According to r2SCAN+rVV10, GaGeTe (R-3m) has a density of 5.40 g/cm³, an energy above competing phases of -3 meV/atom and a cohesive energy of 3.48 eV/atom. As measured, GaGeTe (R-3m) has a density of 5.46 g/cm³ (rhombohedral, calculated from lattice parameters, X-ray).
According to r2SCAN+rVV10, rhombohedral KNaCu₅P₃ (No. 160) has a density of 4.62 g/cm³, an energy above competing phases of 51 meV/atom, a cohesive energy of 3.59 eV/atom and a states at Fermi level of 0.38 per eV per atom.
At the GGA-PBE level, rock-salt LaSb (Fm-3m) shows a density of 6.16 g/cm³, an energy above competing phases of -217 meV/atom, a cohesive energy of 4.74 eV/atom and a states at Fermi level of 0.12 per eV per atom. When it is measured, the cohesive energy is 913 kJ/mol, or 4.73 eV per atom (heats of formation).
According to r2SCAN+rVV10, orthorhombic Mn₂O₃ (No. 60) has a density of 5.22 g/cm³, an energy above competing phases of 74 meV/atom and a cohesive energy of 5.14 eV/atom. Measurements on Mn2O3 (Ia-3) find a density of 4.81 g/cm³ (given as specific gravity) and a cohesive energy of 2267.9 kJ/mol, or 4.701 eV per atom (enthalpy of atomisation at 298 K).